{"compound": "orthorhombic N12Rb2Zn", "space_group": "Pca2_1, No. 29", "method": "r²SCAN", "volume [Å³/atom]": 17}
{"compound": "film of W2C (010) on BaCO3 (100)", "method": "r2SCAN+rVV10", "shortest distance across [Å]": 1.93, "interface dipole [eV]": 1.73}
{"compound": "(112) tetragonal Br4Cs2I2Pd surface", "space_group": "I4/mmm, No. 139", "system": "Br-terminated, with I beneath, from the bulk band edges", "method": "HSE06", "surface ionization energy [eV]": 6.3}
{"compound": "amorphous Ge29Sb19Si13Se39", "method": "r2SCAN with HSE06's shift", "remark": "a learned potential made the glass; this method failed a lab check: Tauc gap, between like materials", "computed Tauc gap [eV]": 0.822}
{"compound": "tetragonal FFeO", "space_group": "P4_2/m, No. 84", "method": "r2SCAN+U, at 300 K with vibrations", "volume at 300 K with vibrations by r2SCAN+U [Å³ per atom]": 11.05}
{"compound": "NpRu2Si2", "space_group": "I4/mmm", "method": "r²SCAN", "mean Bader charge (Np) [e]": 1.58, "mean Bader charge (Ru) [e]": -1.02, "mean Bader charge (Si) [e]": 0.23}
{"compound": "trigonal Ca2In2S5", "space_group": "P-3m1, No. 164", "system": "-1.6% biaxial strain in the (0001) plane", "method": "HSE06+D3", "strain normal to the (0001) plane [%]": 1.259}
{"compound": "monoclinic CdNpO8Te2", "space_group": "C2/m, No. 12", "method": "r2SCAN+rVV10", "electron mass within layers [m_e]": 3.0, "electron density of states mass [m_e]": 7.8, "effective density of conduction states at 300 K [per cm³]": 5.4e+20, "distance to the next conduction band of its spin [eV]": 0.15, "hole density of states mass [m_e]": 34, "effective density of valence states at 300 K [per cm³]": 4.9e+21}